compound & space group & theory & remark & result \\
\hline
Sr3As4 & Fdd2, #43 & r²SCAN and r²SCAN+rVV10 & signs depend on the cell's orientation & ions' part of the Pockels coefficient (r33) -1.91 pm/V; ions' part of the Pockels coefficient (r42) -2.06 pm/V; ions' part of the Pockels coefficient (r51) -1.61 pm/V; ions' part of the Pockels coefficient (r23) -0.85 pm/V; ions' part of the Pockels coefficient (r13) -0.64 pm/V \\
zincite (ZnO) & - & DFT (r2SCAN) & signs depend on the cell's orientation & ions' part of the Pockels coefficient (r33) -0.71 pm/V; ions' part of the Pockels coefficient (r13) -0.23 pm/V; ions' part of the Pockels coefficient (r51) 0.12 pm/V \\